Computed values

TiRhCu [I4mm] was studied in r2SCAN, where its formation energy equals -0.5 eV per atom.
Within r²SCAN+rVV10, triclinic potassium mercury aluminum bromide KHg2AlBr4 [P1] is found to have a field gradient Vzz (K) of -0.79 ×10²¹ V/m², a field gradient's asymmetry (K) of 0.54, a quadrupole coupling size (K) of 1.15 MHz, a highest NQR line (K) of 0.602 MHz, a field gradient Vzz (Al) of 0.46 ×10²¹ V/m² and a field gradient's asymmetry (Al) of 0.71.